DFT results

Formula	Symmetry	Theory	Result
CsRbAg2BrCl3	Cm	MS1	volume of the unit cell 539.7 Å³; number of atoms in the cell 16
AgAsF6	No. 225	r2SCAN+rVV10	volume of the unit cell 570.2 Å³; number of atoms in the cell 32; volume per atom 17.82 Å³